First-principles data

Compound	Space group	System	lab value	Method	Remark	Result
TiNi2Al	Fm-3m	-	-	GGA-PBEsol	-	minimum optical phonon frequency ω_min at the Γ point (imaginary modes negative) 116.2 cm-1
Cs2CdF4	I4/mmm	-	-	r²SCAN	-	calculated smallest direct band-gap energy E_g,dir 5.69 eV
CaRh2P2	I4/mmm	-	-	GGA-PBEsol	-	magnetic moment per atom 0.0 Bohr magnetons per atom
2H-LiNbS2	P6_3/mmc	-0.5% uniaxial strain along [0001]	-	GGA-PBEsol	-	average Poisson strain 0.089 %
lithium hexafluorohafnate	P4_2/mnm	temperature: 300	-	Boltzmann equation in PET-MAD, on a structure that the potential relaxed and DFT didn't	-	wave-like tunneling fraction of κ_L at 300 K from the Boltzmann transport equation with a machine learning potential 22 %; four-phonon scattering rate normalized to the total rate for heat-carrying phonons at 300 K (BTE with MLP force constants) 13 %; Λ_50 at 300 K (phonon BTE, MLIP) 5.5 nm
HfNbN2	P-6m2	-	-	r²SCAN	without LO-TO splitting	maximum zone-center phonon frequency (no LO-TO splitting) 641 cm-1
Li2FeSi	F-43m	double counting: fixed, kelvin: 600	-	PBEsol+DMFT at 600 K with a fixed double counting	-	share of the density of states projected onto magnetic ions at the poorer gap edge in dynamical mean-field theory (0 if there is no gap or a wide band sets it) 0.0 %
hexagonal hafnium diboride	-	-	resistivity 8.8 μΩ cm (hexagonal, 298 K)	GGA-PBEsol	doubtful	phonon-induced electrical resistivity in the c direction at 300 K 5.471 μΩ-cm